* Ba2Ga3Si (space group Fmmm), neutral Ga vacancy (site 1 of 2), 24-atom cell, from the pure elements: r²SCAN+D4+SOC defect formation enthalpy ΔH_f 2.0 eV
* BaN2Si (space group Cmce): r²SCAN c-axis electron effective mass 0.80 m_e, conduction-band effective mass along a 1.1 m_e, electron effective mass along the b axis 1.1 m_e
* MgTi2O5(110)/TaON(100) interface: r²SCAN+rVV10 with HSE06 band edges valence band offset E_v(MgTi2O5) − E_v(TaON) -1.30 eV, conduction band offset E_c(MgTi2O5) − E_c(TaON) 0.0696 eV
* Na2Ag2CdCl6 (space group C2/m): r²SCAN principal EFG component V_zz at the Na site 0.33 ×10²¹ V/m², EFG asymmetry parameter η at the Na site 0.19, modulus of the sodium nuclear quadrupole coupling e²Qq/h 0.832 MHz, highest Na NQR frequency 0.418 MHz, principal EFG component V_zz at the Ag site -3.75 ×10²¹ V/m², EFG asymmetry parameter η at the Ag site 0.09
* magnesium metasilicate post-perovskite, +2% uniaxial strain along [010]: PET-OMat-S (machine-learned potential) E_strain 3.886 meV atom⁻¹, axial stress under uniaxial loading (tensile positive) 7.301 GPa
* BiCa3P (space group C2/m): r²SCAN+rVV10 enthalpy of formation -1.2 eV per atom
* Bi5O12Os2 (space group C2/m): r²SCAN enthalpy of formation -1.2 eV per atom
* amorphous silicon lanthanum scandium oxide (La/(Si+La+Sc) = 0.21, Sc/(Si+La+Sc) = 0.14): r²SCAN (remark: a learned potential made the glass) energy of formation per atom -3.184 eV per atom